Computed values

Q: What does rVV10 give for LiCrBr4 (space group P2/m)?
A: The volume of the unit cell is 147.5 Å³ and the number of formula units Z is 1.

Q: What does r²SCAN+rVV10 give for KPb2Cl5 (space group Cmmm)?
A: The conventional cell volume (16 atoms) is 516.3 Å³.

Q: What does GFN1-xTB (tight binding) give for W3TaS6Se2 (space group Imm2)?
A: The unit-cell volume is 411.4 Å³ and the number of formula units Z is 2.

Q: What does DFT (LDA) give for pyrite-type CdSe2 (space group Pa-3)?
A: The volume of the unit cell (12 atoms) is 282.8 Å³.